Calculated properties

BaKNbS₄ (Pnma, #62) was studied in HSEsol, where its cell volume V equals 788.5 Å³ and its number of atoms in the cell equals 28.